Simulation summary

ScBiFe₂O₆ [R3] (antiferromagnetic order between adjacent (0001) planes) was studied in AM05, where its maximum local spin moment equals 3.476 μ_B.
Within hybrid DFT (HSE06), NaAg₂SbS₄ [I222] is found to have a theoretical smallest valence-to-conduction band separation at the same k-point of 1.38 eV.
AgCuAl₂ [Fm-3m] was studied in DFT-PBEsol, where its lowest Γ-point phonon frequency excluding acoustic modes (imaginary reported as negative) equals 93.83 1/cm.
Li2LaTe2 [P-3m1] was studied in DFT (r2SCAN), where its magnetic moment equals 0.00 μB per atom.
Within DFT (r2SCAN), NdMgNiSb₂ [Pmm2] is found to have a crystal density of 6.37 g/cm³, a signed distance to the hull of all other phases (positive above) of 128 meV/atom and a density of states at the Fermi level of 0.36 per eV per atom.
Within DFT (r2SCAN), NaTa₂W₃H₅ [P4/mmm] is found to have a theoretical band gap of 0.00 eV.
Within DFT-PBE, Zr₃GeO₈ [Pmmm] (remark: doubtful) is found to have a total (electronic + ionic) dielectric constant of 39.4.
ZnAlF₅ [Immm] was studied in DFT (r2SCAN), where its optical dielectric constant calculated with r2SCAN equals 2.10.
Within DFT-PBE, Sr₂CaN₆ [C2/m] is found to have a magnetic moment of 0.00 μB per atom.
In experiments on MgH2 (P42/mnm), the density is 1.45 g/cm³. Within hybrid DFT (HSE06), MgH₂ [C2/m] is found to have a theoretical smallest valence-to-conduction band separation at the same k-point of 5.57 eV and a crystal density of 1.01 g/cm³.
BeAl2S4 [Pnma] was studied in r2SCANh, where its formation energy equals -1.28 eV atom⁻¹.
Within DFT-PBEsol, body-centered cubic Mo (external pressure of 15 GPa) is found to have an electron mean free path (EMFP) at 300 K of 13.95 nm.
NaClO₂ [C2/c] was studied in r2SCAN+rVV10, where its min. optical phonon freq. equals 82 1/cm, its maximum zone-center phonon frequency with LO-TO splitting equals 906 1/cm, its summed width of the hyperbolic frequency windows equals 226 1/cm and its frequency of the softest polar mode equals 169 1/cm.
Within r2SCAN+rVV10, K₂CdRuCl₆ [Fm-3m] is found to have a formation energy of -1.47 eV atom⁻¹.
Within r2SCAN+D4, Zn2MoO4Br2 [C2] is found to have a formation energy of -1.64 eV atom⁻¹.
In experiments on K (Im-3m) at ambient pressure, the Grüneisen parameter is 1.35. In experiments on K (bcc, Im-3m) at ambient pressure, the linear thermal expansion coefficient is 83 10⁻⁶/K (293 K). K [Im-3m] (external pressure of 4 GPa) was studied in DFT-PBEsol (remark: doubtful), where its mean linear expansion coefficient α at 300 K equals 13.92 10⁻⁶/K and its macroscopic Grüneisen parameter at 300 K equals 0.722.